Simulation summary

crystal & space group & case & theory & remark & result \\
\hline
Mg₇Bi₂ & #162 & on the lattice of In7Bi2 & r2SCAN meta-GGA & doubtful & density of states within about 0.2 eV of the Fermi energy 0.569 states/eV per atom \\
MnFe3B4 & Pmm2 & - & DFT (PBEsol) & - & density of states within about 0.2 eV of the Fermi energy 0.634 states/eV per atom; spin polarization around the Fermi energy -37.70 %; maximum site-projected spin moment 1.627 Bohr magnetons; magnetocrystalline anisotropy energy (MAE, easy axis positive) -0.059 meV/atom; uniaxial magnetocrystalline anisotropy constant K_u (positive for easy axis) -1.211 MJ/m³; orbital moment of the most magnetic element 0.011 Bohr magnetons \\
NbSnS2Se2 & P-3m1 & - & rev-vdW-DF2 & - & density of states within about 0.2 eV of the Fermi energy 0.378 states/eV per atom \\
Sc₃Rh₄Cu & #166 & (101̄0) facet, 6.4 Å film & rev-vdW-DF2 & - & density of states within about 0.2 eV of the Fermi energy 0.558 states/eV per atom \\
Hf₃RuZn₂ & - & slab model of the (110) surface, about 9 Å thick & DFT (PBEsol) & - & density of states within about 0.2 eV of the Fermi energy 0.735 states/eV per atom \\
ScRh2NiB & P4/mmm & - & PBEsol+SOC & - & density of states within about 0.2 eV of the Fermi energy 0.056 states/eV per atom \\
Ce3LuTe2SeS & Pm & - & DFT-LDA & - & density of states within about 0.2 eV of the Fermi energy 3.077 states/eV per atom; spin polarization around the Fermi energy 70.98 %; maximum site-projected spin moment 0.815 Bohr magnetons \\
2H-tantalum disulfide & #194 & -1.5% uniaxial strain along [11-20] & LDA (VWN) & - & density of states within about 0.2 eV of the Fermi energy 0.778 states/eV per atom \\
LuIrAl & #189 & (101̄0) facet, 12.0 Å film & HSE06 hybrid DFT & - & density of states within about 0.2 eV of the Fermi energy 0.571 states/eV per atom \\
Mn2Ge & P-62m & - & SCAN+rVV10 & - & density of states within about 0.2 eV of the Fermi energy 0.421 states/eV per atom; spin polarization around the Fermi energy -50.19 %; maximum site-projected spin moment 3.261 Bohr magnetons \\
BaCaN₄ & #5 & +3% shear strain between [001] and [010] & WC & - & density of states within about 0.2 eV of the Fermi energy 0.441 states/eV per atom \\
AgCu & #123 & (110) facet, 6.1 Å film & r2SCAN+D4 & doubtful & density of states within about 0.2 eV of the Fermi energy 0.244 states/eV per atom \\